formula; space group; theory; result
Mg2ZnSb2; Ibam; DFT (r2SCAN); "mean on site force constant (Mg) 44 N/m; mean on site force constant (Zn) 65 N/m; mean on site force constant (Sb) 87 N/m"
Mg1 Ni1 Tb1; No. 63; DFT (r2SCAN); "mean on site force constant (Tb) 94 N/m; mean on site force constant (Mg) 49 N/m; mean on site force constant (Ni) 68 N/m"